With r2SCAN+rVV10, we obtain for LiBa$_2$AlS$_4$ in P2$_1$/m, #11 a S$_{vib}$(50 K) of 31.2 J/(mol K), a S$_{vib}$(100 K) of 87.2 J/(mol K), a S$_{vib}$(200 K) of 181.6 J/(mol K), a S$_{vib}$(298 K) of 249.6 J/(mol K), a S$_{vib}$(600 K) of 380.8 J/(mol K) and a S$_{vib}$(1000 K) of 481.6 J/(mol K). Calculations on amorphous Zn58Si30W12 oxide with r2SCAN+rVV10 (remark: a learned potential made the glass) yield a phonon entropy at 300 K of 2.43 k_B per atom and a zero-point energy of 77.3 meV atom⁻¹. Calculations on BaMg$_2$Al$_2$N$_4$ in Cm, #8 with r2SCAN yield a S$_{vib}$(50 K) of 7.2 J/(mol K), a S$_{vib}$(100 K) of 30.6 J/(mol K), a S$_{vib}$(200 K) of 89.1 J/(mol K), a S$_{vib}$(298 K) of 145.8 J/(mol K), a S$_{vib}$(600 K) of 276.3 J/(mol K) and a S$_{vib}$(1000 K) of 385.2 J/(mol K). With r2SCAN+rVV10, we obtain for NbVCTe$_2$ in P3m1, #156 an E above hull of 88 meV atom⁻¹, a cohesive energy per atom of 5.39 eV atom⁻¹, a DOS at the Fermi level of 0.24 per eV per atom, a bare electronic specific heat coefficient γ of 2.80 mJ/(mol K²), a D$_{calc}$ of 7.32 g/cc and a formation energy per atom including spin-orbit coupling of -0.507 eV atom⁻¹. With r2SCAN, we obtain for SrMgCuSi$_2$ in I$\bar{4}$m2, #119 an E above hull of 68 meV atom⁻¹, a cohesive energy per atom of 3.70 eV atom⁻¹, a DOS at the Fermi level of 0.22 per eV per atom, a bare electronic specific heat coefficient γ of 2.65 mJ/(mol K²) and a D$_{calc}$ of 3.91 g/cc. With r2SCAN, we obtain for CoPtP in P4/nmm, #129 an E above hull of 50 meV atom⁻¹, a cohesive energy per atom of 5.02 eV atom⁻¹, a DOS at the Fermi level of 0.24 per eV per atom, a bare electronic specific heat coefficient γ of 1.68 mJ/(mol K²), a D$_{calc}$ of 12.58 g/cc and a formation energy per atom including spin-orbit coupling of -0.400 eV atom⁻¹. Calculations on Sc$_2$RuNi in P4/mmm, #123 (at 5 GPa) with PBEsol+DMFT yield an electronic specific heat coefficient of 3.556 mJ/(mol K²). With PBEsol+DMFT, we obtain for Fe$_3$CoSi$_4$ in R3, #146 (+2.4% biaxial strain in the (0001) plane) an electronic specific heat coefficient of 44.264 mJ/(mol K²). With r2SCAN, we obtain for Co$_2$PtSi$_2$ in P4/mbm, #127 an E above hull of 124 meV atom⁻¹, a cohesive energy per atom of 5.29 eV atom⁻¹, a DOS at the Fermi level of 0.43 per eV per atom, a bare electronic specific heat coefficient γ of 5.05 mJ/(mol K²), a D$_{calc}$ of 10.51 g/cc and a formation energy per atom including spin-orbit coupling of -0.383 eV atom⁻¹. With r2SCAN, we obtain for Hf$_4$Co$_4$Ge$_7$ in I4/mmm, #139 an E above hull of 16 meV atom⁻¹, a cohesive energy per atom of 5.26 eV atom⁻¹, a DOS at the Fermi level of 0.46 per eV per atom, a bare electronic specific heat coefficient γ of 16.2 mJ/(mol K²), a D$_{calc}$ of 10.94 g/cc and a formation energy per atom including spin-orbit coupling of -0.488 eV atom⁻¹. Calculations on Rh$_2$CoPtAl$_4$ in R$\bar{3}$m, #166 (+1% biaxial strain in the (0001) plane) with PBEsol+DMFT yield an electronic specific heat coefficient of 30.696 mJ/(mol K²). Calculations on ordered W$_{0.5}$Mo$_{0.5}$ in Cmmm, #65 with r2SCAN, harmonic yield an upper-to-lower edge frequency ratio of the lowest phonon band gap (r2SCAN, 1 if no gap) of 1, a phonon zero-point energy computed with the r2SCAN functional of 33.6 meV atom⁻¹ and an entropy of lattice vibrations at 298 K at the r2SCAN level of 30.2 J/(mol K).